Calculated properties

Task: estimate the strained cells' stresses (r2SCAN) result for Cu2 Sn1 Te4 Tl2 (Fmm2).
Answer: input longitudinal modulus for the AMSET calculation 50 GPa

Q: What does r2SCAN meta-GGA give for N2 Si1 Ti4 (Cmcm)?
A: The electron–phonon coupling constant λ is 0.40, the proportion of the total e-ph coupling strength λ carried by the three lowest-lying branches is 17 %, the superconducting transition temperature is 0.59 K, the anisotropic superconducting transition temperature is 0.68 K, the Tc^McMillan is 0.69 K and the critical temperature Tc estimated with the Allen–Dynes equation is 0.70 K.

Q: What does r2SCAN meta-GGA give for Ba1 F1 Sb1 Zn1 (P4/nmm)?
A: The Ba–F nearest-neighbor distance is 2.66 Å and the Zn–Sb nearest-neighbor distance is 2.75 Å.

Task: estimate the PBEsol+DMFT result for Fe1 Ir1 N4 (P21212).
Answer: largest long-lived d-shell local moment in the paramagnetic state 0.719 μB, largest instantaneous d-shell magnetic moment 1.743 μB and quasiparticle mass enhancement 1.615

Task: estimate the r2SCAN meta-GGA result for Al2 La3 Pd4 (C2/m).
Answer: real part of the dielectric function at 633 nm -6.0 and imaginary part of the dielectric function at 633 nm 12

Q: What does r2SCAN meta-GGA give for amorphous Fe60P23Co17 (remark: a learned potential made the glass)?
A: The material density is 7.23 g/cm³.

Task: estimate the r2SCAN+rVV10 with HSE06 band edges result for a tetragonal AlInP2 (100) [zincblende (110)]/rhombohedral Al2O3 (0001) junction.
Answer: valence band step from the substrate to the film 3.12 eV and conduction band step from the substrate to the film -2.88 eV

Q: What does HSE06+D3 give for Se2 Te1 (C2)?
A: The lowest optical phonon frequency at Γ (imaginary shown as negative) is 95.36 cm^-1.

Q: What does r2SCAN with HSE06 band edges give for AlGaAs2 (001) contacted by NbIr (remark: this method failed its lab check)?
A: The n-type Schottky barrier is 0.79 eV and the p-type Schottky barrier is 0.95 eV.

Task: estimate the r2SCAN+rVV10 with HSE06 band edges result for a tetragonal Sr4As2O (001)/trigonal GeO2 (10-11) junction.
Answer: valence band step from the substrate to the film 4.41 eV and conduction band step from the substrate to the film 0.72 eV

Q: What does r2SCAN+rVV10 give for NaBaScBr6 (P-31c)?
A: The Ba quadrupolar coupling constant CQ (absolute value) is 0.887 MHz, the frequency of the uppermost Ba NQR line is 0.443 MHz, the scandium electric field gradient (Vzz) is -0.23 ×10²¹ V/m², the electric field gradient asymmetry η at the scandium nucleus is 0.00, the Sc quadrupolar coupling constant CQ (absolute value) is 1.22 MHz and the frequency of the uppermost Sc NQR line is 0.261 MHz.

In the lab, Sb2Se3 (phase not stated) shows a smallest direct gap of 1.17 eV (polycrystal, stoichiometric) and a band gap of 1.2 eV (direct, approximate value).
Q: What does HSE06 hybrid DFT give for Sb2Se3 (P21/m)?
A: The theoretical direct gap Eg^dir is 0.77 eV, the bandgap calculated with spin–orbit coupling (SOC) is 0.40 eV and the theoretical direct band gap with SOC is 0.66 eV.

Q: What does r2SCAN meta-GGA give for La2GeS5 (P21/c) (at 300 K)?
A: The median mean free path (MFP) of heat-conducting phonons is 37 nm, the median group velocity vg of the heat carriers is 2.4 km s⁻¹ and the median phonon lifetime (heat-carrying modes) is 12 ps.

Q: What does HSE06 hybrid DFT give for Au9 Bi1 Ga2 (P6/mmm)?
A: The bandgap calculated with spin–orbit coupling (SOC) is 0.00 eV.

Task: estimate the DFT (PBEsol) result for Pt1 Ta1 (Pmma).
Answer: electrical resistivity at 300 K 17.9 μΩ cm

Task: estimate the r2SCAN+rVV10 result for a cubic Ge (110)/tetragonal ZnSnP2 (110) junction (remark: not checked against measurements).
Answer: valence band step from the substrate to the film 0.77 eV and conduction band step from the substrate to the film -0.16 eV

Task: estimate the r2SCAN meta-GGA result for Ag2 Al1 Ca1 (R-3m).
Answer: plasma frequency ωp 6.27 eV, root-mean-square Fermi velocity 9.30 ×10⁵ m/s, λ × ρ0 12.4 ×10⁻¹⁶ Ω m², smallest principal plasma frequency 4.85 eV, Drude plasma energy (maximum over directions) 6.87 eV and figure of merit ρλ along the optimal transport axis 10.8 ×10⁻¹⁶ Ω m²

Task: estimate the HSE06 hybrid DFT result for a C interstitial defect in amorphous Sc40O60 (mean over sites) (remark: this method missed its lab check; a learned potential made the glass; often inside a band).
Answer: vertical charge transition level above the VBM, charge +2 to +3 -0.24 eV and unrelaxed charge transition level, energy below E_CBM, +2 → +3 in the +2 geometry 5.72 eV

Task: estimate the r2SCAN meta-GGA result for Al10 Ca1 Ir2 (Cmcm).
Answer: ρλ product along the least favorable axis 45.0 ×10⁻¹⁶ Ω m²

Task: estimate the r2SCAN meta-GGA result for Cu1 Ni5 (P-6m2).
Answer: log-log slope of magnetic moment versus volume 1.29 and bulk modulus under hydrostatic loading 197 GPa

Task: estimate the r2SCAN+rVV10 result for Cs1 Np1 S3 Zn1 (Cmcm).
Answer: modulus of the Np atomic spin moment with SO coupling 3.50 μB and net spin magnetic moment including spin–orbit interaction 3.87 μB per formula unit

Q: What does r2SCAN meta-GGA give for Bi2 O9 W2 (Pbcn)?
A: The average LO phonon energy is 56 meV.

Task: estimate the HSE06 hybrid DFT result for Bi3 Cs1 Zn4 (P4/mmm).
Answer: theoretical energy band gap 0.00 eV

Q: What does TASK give for a substitutional N impurity at the O site (5-fold site) in alpha-sodium monouranate (12.5% N) (remark: doubtful)?
A: The total spin moment per cell is 1 μB.